Calculated properties

Compound	Space group	Method	Result
BiInCl6	P312, #149	r2SCAN+D3(BJ)	volume of the unit cell 234.8 Å³; number of atoms in the cell 8
fluorite-type Ga2Pt	Fm-3m, #225	DFT (PBE)	volume of the unit cell (Z = 4) 218.9 Å³; volume per atom 18.25 Å³
Cr2BiLiO6	Cmm2, #35	PBE+U	volume of the unit cell (Z = 2) 253.2 Å³; volume per atom 12.66 Å³
CN	Pnnm	DFT (PBEsol)	volume of the unit cell (Z = 4) 49.12 Å³
Hf2ZrS6	Cm	vdW-DF	volume of the unit cell 419.7 Å³; number of atoms in the cell 18; volume per atom 23.32 Å³
CI3F3Ge	C2/m, #12	HSE06+D3	volume of the unit cell (32 atoms) 1027 Å³
HgAgTeI	Pmma, #51	HSE06+D3	volume of the unit cell 524.0 Å³; number of atoms in the cell 16; volume per atom 32.75 Å³
SnZnO2	P4/nmm, #129	DFT (PBE)	volume of the unit cell 142.1 Å³; number of atoms in the cell 8; volume per atom 17.77 Å³
La2I5	P21/m, #11	DFT (PBEsol)	volume of the unit cell 534.0 Å³; number of atoms in the cell 14; volume per atom 38.14 Å³
SnIn3K3S8	R-3m, #166	r2SCAN+rVV10	volume of the unit cell (hexagonal axes, 45 atoms) 1118 Å³
Ni6Pd	R-3, #148	MEAM (force field)	volume of the unit cell (hexagonal axes, Z = 3) 243.1 Å³
Pd2YSi2	I4/mmm, #139	DFT (PBEsol)	volume of the unit cell 166.4 Å³; number of atoms in the cell 10; volume per atom 16.64 Å³
Ta2Si	I4/mcm, #140	DFT (PBEsol)	volume of the unit cell (Z = 4) 190.0 Å³; volume per atom 15.83 Å³
In2CuGeO6	P-6m2, #187	r2SCAN meta-GGA	volume of the unit cell (10 atoms) 117.2 Å³; volume per atom 11.72 Å³
K2CuH3	P21/c	r2SCAN meta-GGA	volume of the unit cell (Z = 4) 443.5 Å³
In2PtCo2Pd	P3m1, #156	HSE06 hybrid DFT	volume of the unit cell (6 atoms) 97.50 Å³
Ag2KPS4	I-42m, #121	DFT (PBEsol)	volume of the unit cell 350.6 Å³; number of formula units Z 2
Hf2MoPt	P4/mmm	BEEF-vdW	volume of the unit cell (Z = 1) 73.43 Å³
2H-WSe2	-	GFN1-xTB (tight binding)	volume of the unit cell (Z = 2) 113.1 Å³
Pb2Cd2RbCs3	Pm, #6	PET-OMat-S (machine-learned potential)	volume of the unit cell 393.8 Å³; number of formula units Z 1
Si7Ge	P-43m	GFN1-xTB (tight binding)	volume of the unit cell 178.3 Å³; number of atoms in the cell 8
ThB2C	R-3m, #166	r2SCAN+rVV10	volume of the unit cell (hexagonal axes) 443.9 Å³; number of atoms in the cell 36
NaZn2ScO4	R-3m	HSE06 hybrid DFT	volume of the unit cell (hexagonal axes, 24 atoms) 283.9 Å³
BaCaZnSe3	Cmcm	DFT-LDA	volume of the unit cell (24 atoms) 612.2 Å³
Ga4BAs3Sb2	R3m, #160	r2SCAN meta-GGA	volume of the unit cell (hexagonal axes, 30 atoms) 690.1 Å³; volume per atom 23.00 Å³
Co2Ru2NbTi	Imm2, #44	HSE12s	volume of the unit cell (Z = 2) 163.3 Å³
SnLaSbO6	P312, #149	r2SCAN meta-GGA	volume of the unit cell (Z = 1) 128.8 Å³
Cu2NiRh	I-4m2, #119	PET-OMat-S (machine-learned potential)	volume of the unit cell 97.77 Å³; number of atoms in the cell 8
Hf5Pb2O12	C2, #5	DFT (PBE)	volume of the unit cell 571.1 Å³; number of formula units Z 2
TiZrN	Pmmn, #59	DFT (PBEsol)	volume of the unit cell (6 atoms) 84.40 Å³
BaLaPt	P4/nmm	BLYP	volume of the unit cell 216.3 Å³; number of atoms in the cell 6
Mo3Sb4AsTe2	I4/mmm, #139	r2SCAN+rVV10	volume of the unit cell 857.6 Å³; number of atoms in the cell 40